Calculated properties

Compound; Space group; System; Functional; Density of states within about 0.2 eV of the Fermi energy [states/eV per atom]
CuMo5; Cmmm; on the lattice of TiMo5; r2SCAN+SOC; 1.085